Computed values

| compound | space group | theory | valence-band spin-splitting energy [meV] | valence-band spin-splitting constant [eV Å] | conduction-band spin splitting [meV] | linear spin-splitting coefficient of the conduction band [eV Å] |
|---|---|---|---|---|---|---|
| Ga$_{2}$SrTe$_{4}$ | No. 87 | r2SCAN+SOC | 0.00 | 0.00 | 0.00 | 0.00 |